Simulation summary

HSE run on C [Fd-3m], As on C's site next to interstitial H finished: binding energy (positive if they attract) (Fermi level at mid-gap) = -0.15 eV, binding energy (positive if they attract) (Fermi level at the conduction band's bottom) = 0.91 eV, binding energy (positive if they attract) (between neutral defects) = 2.29 eV
r²SCAN run on monoclinic Ti2MoC2 [No. 12] finished: elastic constant (C46) = -9.5 GPa
r²SCAN+rVV10 with HSE06 band edges run on P21/m Zn3Mo2O9(10-2) on R-3c Al2O3(01-12), fit 2 finished: valence offset (film less substrate) = 0.413 eV, conduction offset (film less substrate) = -3.38 eV
HSE run on hexagonal LuCuAl [No. 189], (10-10) facet, 6.0 Å thick layer (remark: doubtful) finished: density of states within about 0.2 eV of the Fermi level = 0.695 states/eV per atom
GGA-PBEsol run on TiCo7 [Fm-3m] finished: longitudinal speed of sound in a polycrystal = 6.314 km/s, transverse speed of sound in a polycrystal = 3.391 km/s, elastic Debye temperature = 511.2 K
r²SCAN+rVV10 run on Co2B(110)/TiSb2(101) junction finished: work of separation = 3.26 J/m², shortest distance across = 2.33 Å, contact potential = 0.39 eV
r²SCAN run on orthorhombic YAg6In6 [No. 71] finished: mean Bader charge (Y) = 1.58 e, mean Bader charge (Ag) = -0.34 e, mean Bader charge (In) = 0.08 e
r²SCAN run on tetragonal La2Pd5Si [No. 107] finished: interband ε2 (3 eV) = 10, interband ε2 (5 eV) = 8.8
GGA-PBEsol run on tetragonal LaCuZnGe2 [No. 119] finished: volume = 18.3 Å³/atom
r²SCAN run on orthorhombic Ca5Pd6Ag [No. 71] finished: theoretical band gap = 0.00 eV
MN15-L run on Mg2C3 [Pnnm], Pb substituting for Mg, 1 in 16 finished: theoretical widest gap near the Fermi level = 1.575 eV, theoretical gap between filled and empty levels = 1.575 eV
HSE run on tetragonal TiFePt2 [No. 139] finished: net moment = 0.82 μB/atom